melt-quenched amorphous Si0.75Zr0.25O0.69N0.88; r2SCAN with HSE06's shift (remark: a learned potential made the glass); calculated Tauc gap: 3.876 eV; refractive index at 633 nm: 1.998